Computed values

Crystal, Symmetry, System, Functional, Remark, Result, experiment
4H-CSi, -, "W replacing C (WC), 2b site (1/3, 2/3, 0.44)", DD-RSH-CAM, further charges may be stable, (3+/2+) defect level above the top of the valence band 0.71 eV; (3+/2+) defect level below the bottom of the conduction band 2.64 eV; (2+/+) defect level above the top of the valence band 1.39 eV; (2+/+) defect level below the bottom of the conduction band 1.96 eV; (+/0) defect level above the top of the valence band 1.89 eV; (+/0) defect level below the bottom of the conduction band 1.47 eV, "CSi (4H, P63mc): defect level below the conduction band 1.45 eV (for W, deep donor (+/0), approximate optical photoionization threshold, photo-induced absorption threshold)"
Cu14MnRh, Amm2, -, DFT-r2SCAN, -, formation energy -0.01 eV/atom, -
Ba2YNbO6, I4/m, holes, r2SCAN + spin-orbit coupling, -, Seebeck coefficient at 600 K and a carrier concentration of 1e+18 cm⁻³ 835 μV K⁻¹; Seebeck coefficient at 600 K and a carrier concentration of 1e+19 cm⁻³ 637 μV K⁻¹; Seebeck coefficient at 600 K and a carrier concentration of 1e+20 cm⁻³ 439 μV K⁻¹; Seebeck coefficient at 600 K and a carrier concentration of 1e+21 cm⁻³ 241 μV K⁻¹, -
Cu3Ni(100) slab, I4/mmm, 8.9-Å-thick slab, DFT-r2SCAN, -, E_surf 2.00 J/m^2, -
La3Mn4Sn4, Immm, "(001) surface, ending in half a plane of La over LaSn2", DFT-r2SCAN, -, vacuum work function 2.36 eV, -
K3Ce2ZrSe6, C2/m, -, r2SCAN+rVV10, -, magnetization M 0.00 μB/atom, -
Al4BaS7(010) slab, Pmn2_1, "BaS3 termination above 2 Al, from the bulk band edges", DFT-HSE06, -, surface electron affinity (EA) 2.68 eV, -
Cu2SiO3, Cmc21, electrons, HSE06 + spin-orbit coupling, -, Seebeck coefficient at room temperature and a carrier concentration of 1e+18 cm⁻³ -458 μV K⁻¹; Seebeck coefficient at room temperature and a carrier concentration of 1e+19 cm⁻³ -264 μV K⁻¹; Seebeck coefficient at room temperature and a carrier concentration of 1e+20 cm⁻³ -96 μV K⁻¹; Seebeck coefficient at room temperature and a carrier concentration of 1e+21 cm⁻³ -24 μV K⁻¹, -
Na2PuTe4Zr, P2/m, -, r2SCAN+rVV10, -, DOS at the Fermi level (SOC included) 0.50 per eV per atom, -
AgGe4La2Pd3, P-4m2, "neutral Ge-on-Pd antisite (GePd) (5-fold site), simulation box of 30 atoms", DFT-PBEsol, -, electronic density of states near the Fermi level (within about 0.4 eV) 0.438 states/eV per atom, -
3C-SiC(001) with a NbAu2 overlayer, -, -, r2SCAN with HSE06 band edges, this method failed its lab check, ΦBn 0.78 eV; ΦBp 1.44 eV, -
CaKO4RbSn, P2/m, "(001) biaxial strain, ε = +3%", DFT-r2SCAN, -, "average in-plane normal stress (+ tensile, − compressive) 5.573 GPa", -